First-principles data

At the r2SCAN level, LiInSnP2S (Pca21) shows a unit cell volume (Z = 4) of 581.5 Å³. At the MACE-MPA-0 (machine-learned potential) level, Mo$_{8}$Ta (No. 139) shows a volume of the unit cell of 287.2 Å³, a number of atoms in the cell of 18 and a volume per atom of 15.96 Å³. According to LDA, CTe$_{2}$ (No. 136) has a volume of the conventional unit cell of 182.4 Å³ and a number of atoms in the cell of 6. At the PET-OMAD-S (machine-learned potential) level, SrCl$_{2}$ (No. 58) shows a conventional cell volume (Z = 2) of 195.0 Å³. According to r2SCAN, Na3ReO4 (I-42m) has a volume of the unit cell (Z = 2) of 223.9 Å³ and a volume per atom of 13.99 Å³. According to HSEsol, Hg$_{2}$SO$_{3}$F$_{4}$ (No. 14) has a conventional cell volume of 579.6 Å³ and a number of formula units Z of 4. According to PET-OMAD-S (machine-learned potential), GeO2 (Ama2) has a cell volume V (24 atoms) of 393.6 Å³ and a volume per atom of 16.40 Å³. At the PET-MAD-S 1.6 (machine-learned potential) level, RhNaCs$_{2}$F$_{6}$ (No. 225) shows a volume of the unit cell (Z = 4) of 664.8 Å³. At the PBEsol level, SrAg2 (P6/mmm) shows a conventional cell volume of 76.68 Å³, a number of atoms in the cell of 3 and a volume per atom of 25.56 Å³. At the r2SCAN level, Ag2ReCl6 (P-31m) shows a cell volume V (9 atoms) of 207.1 Å³. At the LDA level, ZnNiO$_{4}$ (No. 38) shows a volume of the conventional unit cell (12 atoms) of 106.6 Å³. At the PBEsol level, Zr$_{2}$HfSc (No. 65) shows a cell volume V of 177.0 Å³ and a number of formula units Z of 2. At the PET-OMat-S (machine-learned potential) level, GaHg$_{2}$CuTe$_{4}$ (No. 82) shows a volume of the unit cell of 515.7 Å³ and a number of atoms in the cell of 16. At the r2SCAN level, Cu$_{2}$Rb$_{2}$STe (No. 38) shows a unit cell volume (12 atoms) of 412.6 Å³. According to r²SCAN+rVV10, NpPbRb$_{2}$S$_{4}$ (No. 10) has a cell volume V (8 atoms) of 230.2 Å³. At the r2SCAN level, FeMnSr$_{3}$O$_{7}$ (No. 107) shows a unit cell volume of 292.4 Å³ and a number of formula units Z of 2. According to r²SCAN+D3(BJ), InS (R-3m) has a unit cell volume (hexagonal axes, 12 atoms) of 317.9 Å³. According to HSE06+D3, AlGaSe$_{2}$ (No. 187) has a unit cell volume of 201.9 Å³ and a number of formula units Z of 2. At the PET-OMat-S (machine-learned potential) level, VO$_{2}$ (No. 139) shows a unit cell volume of 596.1 Å³ and a number of formula units Z of 8. According to r2SCAN, alpha′-InAg$_{3}$ has a volume of the conventional unit cell (Z = 1) of 73.41 Å³ and a volume per atom of 18.35 Å³. According to r2SCAN, cubic K$_{2}$TeBr$_{6}$ has a volume of the unit cell (Z = 4) of 1246 Å³ and a volume per atom of 34.60 Å³. According to PBEsol, Ta5Mo4Co (P4/mmm) has a unit cell volume of 158.6 Å³ and a number of atoms in the cell of 10. According to r2SCAN, Al$_{5}$Mn$_{3}$ (No. 139) has a unit cell volume (16 atoms) of 225.4 Å³. According to HSE06+D3, Cd$_{4}$TeSe$_{3}$ (No. 215) has a unit cell volume of 232.6 Å³ and a number of formula units Z of 1.